First-principles data

Compound & Space group & Theory & Result \\
\hline
In2B4As3Sb3 & P3m1 & DFT-LDA & volume of the conventional unit cell 237.9 Å³; number of formula units Z 1; volume per atom 19.82 Å³ \\
HoScNb2C4 & Imma & r2SCAN meta-GGA & volume of the conventional unit cell 398.4 Å³; number of formula units Z 4 \\
SrMgCl4 & I41/a & r2SCAN+rVV10 & volume of the conventional unit cell (Z = 4) 614.6 Å³ \\
Al4SbAs3 & P-43m & DFT (PBEsol) & volume of the conventional unit cell 195.1 Å³; number of formula units Z 1 \\